{"compound": "sodium cadmium bromide (Na2CdBr4)", "space_group": "Pbam, orthorhombic", "method": "r2SCAN+rVV10", "volume of the conventional unit cell (14 atoms) [Å³]": 380.8, "volume per atom [Å³]": 27.20}